Computed values

At the DFT-r2SCAN level, Sc4C3 in I4/mmm shows a unit cell volume of 205.5 Å³ and a number of atoms in the cell of 14.

At the DFT-r2SCAN level, WFe42Ge13As2 in I4mm shows a cell volume V (116 atoms) of 1441 Å³.

According to r2SCAN+U+rVV10, vanadium tetrafluoride (VF4) in P21/c has a conventional cell volume of 120.6 Å³, a number of formula units Z of 2 and a volume per atom of 12.06 Å³.

According to DFT-r2SCAN, Hf2MoCN2 in P-3m1 has a unit-cell volume of 67.94 Å³ and a number of formula units Z of 1.

At the DFT-PBEsol level, ZrMoSn2S8 in C2/m shows a volume of the conventional unit cell of 536.0 Å³, a number of atoms in the cell of 24 and a volume per atom of 22.34 Å³.

According to DFT-PBEsol, W3Ta2NbPt6 in C2/m has a volume of the unit cell (Z = 2) of 371.0 Å³ and a volume per atom of 15.46 Å³.

At the DFT-PBEsol level, Ti2RhPtCuAgAl2 in I-4 shows a cell volume V of 464.6 Å³ and a number of atoms in the cell of 32.

According to PET-MAD-S 1.6 (machine-learned potential), MoPt9 in P-6m2 has a cell volume of 154.9 Å³ and a number of atoms in the cell of 10.

According to vdW-DF-cx, YIr2Zn3 in P6/mmm has a volume of the conventional unit cell of 98.79 Å³, a number of atoms in the cell of 6 and a volume per atom of 16.46 Å³.

At the DFT-r2SCAN level, Hf2Fe in Fd-3m shows a unit cell volume (Z = 32) of 1760 Å³.

At the revTPSS level, TaNbMo2 in Pm shows a unit cell volume of 66.23 Å³ and a number of formula units Z of 1.

According to MACE-MPA-0 (machine-learned potential), Ni2Cu2Al3 in C2/m has a cell volume (14 atoms) of 174.8 Å³.

At the DFT-r2SCAN level, Pb6Sn4Se4TeS5 in Pm shows a cell volume V of 563.9 Å³ and a number of atoms in the cell of 20.

At the PET-OMat-S+D3(BJ) (machine-learned potential) level, C4H8CuN2O4 in P21/c shows a cell volume V of 628.6 Å³ and a number of formula units Z of 4.

At the MACE-MPA-0+D3(BJ) (machine-learned potential) level, tetragonal perovskite lead titanate shows a unit cell volume (5 atoms) of 67.32 Å³.

According to PET-OMat-S (machine-learned potential), HfIn2Tl in I-4m2 has a volume of the conventional unit cell (Z = 2) of 187.3 Å³.